Calculated properties

DFT (PBEsol) gives rhombohedral Ga3B2P3Sb2 [#160] ((0001) biaxial strain, ε = -0.5%) a wavenumber of the lowest-lying optical phonon at the Brillouin zone centre (negative if imaginary) of 34.71 1/cm. DFT (PBEsol) gives tetragonal NaAgGa2Te4 (sodium silver gallium telluride) [#82] ((001) biaxial strain, ε = -0.75%) a wavenumber of the lowest-lying optical phonon at the Brillouin zone centre (negative if imaginary) of 19.93 1/cm. PET-OMAD-S+D3(BJ) (machine-learned potential) gives tetragonal LiPbSb (lithium lead antimonide) [#129] a wavenumber of the lowest-lying optical phonon at the Brillouin zone centre (negative if imaginary) of 40.99 1/cm, a directionally averaged lattice thermal conductivity κL at 300 K of 1.453 W/(m K), a lattice thermal conductivity perpendicular to the c axis at 300 K of 1.675 W/(m K), a lattice thermal conductivity in the c direction at 300 K of 1.009 W/(m K) and a Tr(κL)/3 at 300 K with zero isotopic mass variance of 1.474 W/(m K). DFT (PBEsol) predicts that a sheet of TiSSe (+4% uniaxial strain in its plane, at right angles to a shortest lattice vector) has a wavenumber of the lowest-lying optical phonon at the Brillouin zone centre (negative if imaginary) of 135.7 1/cm.